First-principles data

InO$_{6}$Sr$_{2}$V (P4/mmm, #123) was studied in r²SCAN, where its cell volume V (Z = 1) equals 128.7 Å³.